{"formula": "PSOF7", "sg": "P-1", "case": "non-spin-polarized", "xc": "r²SCAN+D4", "energy of formation [eV/atom]": -2.32}
{"formula": "TaMnSi", "sg": "P-62m", "case": "double counting: fixed, kelvin: 600", "xc": "PBEsol+DMFT at 600 K with a fixed double counting", "magnetic ions' share of the states at the poorer edge of the gap by DMFT, taken as 0 if there is no gap or a wide band sets it [%]": 0.0}
{"formula": "K2BeC4", "sg": "I-42d", "xc": "DD-r²SCANH", "calculated band gap [eV]": 6.26}
{"formula": "LiSbO2", "sg": "C2/c", "xc": "r²SCAN+rVV10", "volume [Å³/atom]": 15.1}
{"formula": "Tl2BiBr5", "sg": "Pnma", "xc": "r2SCAN meta-GGA", "electronic permittivity": 5.47}
{"formula": "Fe4AgAl8", "sg": "I4/mmm", "xc": "a learned potential, on a structure that the potential relaxed and DFT didn't", "volume by a learned potential, on a structure that it relaxed and DFT didn't [Å³ per atom]": 14.36, "formation energy by a learned potential, on a structure that it relaxed and DFT didn't [eV per atom]": -0.169, "energy above rivals by a learned potential, on a structure that it relaxed and DFT didn't [meV per atom]": 115}
{"formula": "WMoGe2Si2", "sg": "P4/mmm", "xc": "PBE+SOC", "density of states within about 0.2 eV of the Fermi level [states/eV per atom]": 0.141}
{"formula": "LiVO2", "sg": "P63mc", "xc": "r²SCAN+U", "net moment [μB/atom]": 0.00}
{"formula": "TiTaAl6", "sg": "P4/mmm", "xc": "DFT (PBE)", "density [g/cm³]": 5.09, "energy above competing phases [meV/atom]": -4, "cohesive energy [eV/atom]": 4.61, "states at Fermi level [per eV per atom]": 0.27}
{"formula": "CsBaAs", "sg": "P4/nmm", "xc": "DFT (PBE)", "net moment [μB/atom]": 0.00}
{"formula": "Ba2PdGe2O7", "sg": "C2/c", "xc": "r2SCAN meta-GGA", "net moment [μB/atom]": 0.00}
{"formula": "NbZr2CN2", "sg": "I4mm", "xc": "DFT (PBE)", "calculated band gap [eV]": 0.00}